DFT results

Mg on La's site in La2Si2O7 [C2/m] was studied in r2SCAN with HSE06 band edges (remark: further charges may be stable), where its zero-phonon line energy E_ZPL for capture of an electron by the defect with charge 0 equals 4.59 eV, its reorganization energy for electron capture by the q = 0 defect equals 1.36 eV, its mean phonon energy ħω for electron capture at q = 0 equals 68 meV, its S (Huang–Rhys, lower bound) for e⁻ capture at q = 0 equals 19.9, its classical energy barrier to non-radiative electron capture by the defect in charge state 0 equals 1.92 eV and its emission peak energy for radiative electron capture in charge state 0 equals 3.23 eV.
Interstitial P in InAlP2 [P-4m2] was studied in HSE06, where its zero-phonon transition energy for hole capture by the q = 0 defect equals 1.16 eV and its E_rel (h⁺ capture at q = 0) equals 0.77 eV.
Within r2SCAN with HSE06 band edges, interstitial Li in Mo2O4(P2O7) [Pnma] (remark: further charges may be stable) is found to have a zero-phonon transition energy for hole capture by the q = 0 defect of 3.01 eV, an E_rel (h⁺ capture at q = 0) of 0.95 eV, an avg. phonon energy (h⁺ capture at q = 0) of 94 meV, a ΔEb (classical, nonradiative hole capture, q = 0) of 1.12 eV, a luminescence band maximum for radiative capture of a hole by the defect with charge 0 of 2.06 eV and an emission FWHM at 300 K for hole capture in charge state 0 of 0.72 eV.
Cl vacancy in BaCl2·H2O [Pnma] (site 4c at 0.4 0.25 0.38) was studied in r2SCAN with HSE06 band edges, where its zero-phonon transition energy for hole capture by the q = 0 defect equals 5.19 eV, its E_rel (h⁺ capture at q = 0) equals 0.94 eV, its avg. phonon energy (h⁺ capture at q = 0) equals 41 meV, its Huang–Rhys factor S (lower bound, hole capture, q = 0) equals 23.1, its ΔEb (classical, nonradiative hole capture, q = 0) equals 4.77 eV and its luminescence band maximum for radiative capture of a hole by the defect with charge 0 equals 4.25 eV.